DFT results

According to r2SCAN, monoclinic Ba<sub>7</sub>Au<sub>5</sub> (C2/m, no. 12) has a DOS at the Fermi level (SOC included) of 0.62 per eV per atom.
At the r2SCAN level, Mg14SiBi (Amm2) shows a DOS at the Fermi level (SOC included) of 0.35 per eV per atom.
According to r2SCAN, rhombohedral Y<sub>2</sub>Ru<sub>3</sub>Pt (R-3m, no. 166) has a DOS at the Fermi level (SOC included) of 0.56 per eV per atom and a SOC-corrected cohesive energy of 5.83 eV/atom.
At the r2SCAN level, tetragonal Sr<sub>5</sub>SnGe<sub>2</sub> (I4/mcm, no. 140) shows a DOS at the Fermi level (SOC included) of 0.12 per eV per atom.
According to r2SCAN, monoclinic Rh<sub>2</sub>SbTe<sub>3</sub> (Pm, no. 6) has a DOS at the Fermi level (SOC included) of 0.47 per eV per atom.
According to r²SCAN+U, trigonal CoMnPtO<sub>6</sub> (P-31c, no. 163) has a DOS at the Fermi level (SOC included) of 0.37 per eV per atom.
At the r2SCAN level, beta-PaH<sub>3</sub> shows a DOS at the Fermi level (SOC included) of 0.79 per eV per atom.
According to r2SCAN, rhombohedral Hf<sub>4</sub>PdC<sub>3</sub> (R-3m, no. 166) has a DOS at the Fermi level (SOC included) of 0.37 per eV per atom.